DFT results

When Ni2 Pd1 Ru1 Si4 in Pm is calculated with PBEsol, the conventional cell volume is 103.2 Å³ and the number of atoms in the cell is 8.
When TiPtSi in P-62m is calculated with r²SCAN, the volume of the unit cell is 133.5 Å³, the number of formula units Z is 3 and the volume per atom is 14.83 Å³.
When La4 S3 Sb1 in Pmmm is calculated with r2SCAN+rVV10, the conventional cell volume is 221.8 Å³, the number of formula units Z is 1 and the volume per atom is 27.72 Å³.
We ran r2SCAN+rVV10 on Cs2MgSnTe4 in I-42m and found that its unit cell volume is 618.9 Å³ and its number of formula units Z is 2.
When B1 Mg1 Pd2 Pt1 in P4/mmm is calculated with r²SCAN, the cell volume V (Z = 1) is 72.20 Å³.
We ran PBE on As1 Ga7 Sb6 in R3m and found that its volume of the conventional unit cell (hexagonal axes, 42 atoms) is 1224 Å³.
We ran r2SCAN+D3(BJ) on SnW3S7Te in P3m1 and found that its volume of the unit cell is 238.1 Å³, its number of formula units Z is 1 and its volume per atom is 19.84 Å³.
When Al1 Ni1 Sc2 in P4/mmm is calculated with LDA, the unit cell volume is 65.44 Å³ and the number of formula units Z is 1.
When MnRu5Al4 in P4/mmm is calculated with PET-OMat-S (machine-learned potential), the unit cell volume is 134.7 Å³, the number of formula units Z is 1 and the volume per atom is 13.46 Å³.
When Rb2CuRhF6 in Fm-3m is calculated with PBEsol, the unit cell volume is 566.5 Å³ and the number of formula units Z is 4.
When ZrO2 in P42/nmc is calculated with PBEsol, the cell volume V is 66.59 Å³, the number of atoms in the cell is 6 and the volume per atom is 11.10 Å³.
When Al4P2AsSb in Pmm2 is calculated with SCAN, the unit-cell volume is 184.0 Å³ and the number of formula units Z is 1.
When N1 Se1 Ta1 in C2/m is calculated with PBEsol, the cell volume V (24 atoms) is 464.1 Å³ and the volume per atom is 19.34 Å³.
We ran HSE06 on Cu1 Nb1 O3 in C2/m and found that its cell volume V is 562.0 Å³ and its number of atoms in the cell is 40.
We ran r²SCAN on S4 Sn3 Sr1 in Cm and found that its volume of the conventional unit cell (16 atoms) is 420.8 Å³ and its volume per atom is 26.30 Å³.
We ran SevenNet-0 (machine-learned potential) on Si2 Ti1 Zr1 in Pmc2_1 and found that its conventional cell volume is 131.8 Å³ and its number of formula units Z is 2.
When As1 Pr1 Se1 Th1 in R3m is calculated with r2SCAN+rVV10, the unit-cell volume (hexagonal axes) is 324.2 Å³ and the number of formula units Z is 3.
When Cd3 Hg1 Se4 in Pmm2 is calculated with r²SCAN, the volume of the unit cell is 232.8 Å³, the number of formula units Z is 1 and the volume per atom is 29.10 Å³.
We ran r²SCAN on hcp cadmium (remark: doubtful: it relaxed to a cell whose proportions differ from the given one's by over 8%) and found that its unit cell volume (2 atoms) is 43.89 Å³.
When Ga1 Mg1 Pt2 in I4/mmm is calculated with WC, the unit cell volume (8 atoms) is 119.5 Å³.
When As2 In3 P1 in Imm2 is calculated with r2SCAN+rVV10, the unit cell volume is 326.4 Å³ and the number of formula units Z is 2.
We ran r2SCAN+rVV10 on La2PdPtGa4Al8 in I4/mmm and found that its conventional cell volume is 599.2 Å³ and its number of formula units Z is 2.
We ran r²SCAN on N2 Sr1 Zr1 in R-3m and found that its unit-cell volume (hexagonal axes) is 174.8 Å³ and its number of formula units Z is 3.
When Au1 C2 Nb4 S1 in P-6m2 is calculated with PBEsol, the volume of the unit cell is 111.9 Å³ and the number of atoms in the cell is 8.